DFT results

According to DFT-PBE, a Sn_Sb center in a sheet of GeBiSbTe4 (1 out of 4) (remark: doubtful) has a net magnetic moment of the simulation cell (spin only) of 0.333 Bohr magnetons and a max. atomic spin moment ms of 0.027 Bohr magnetons.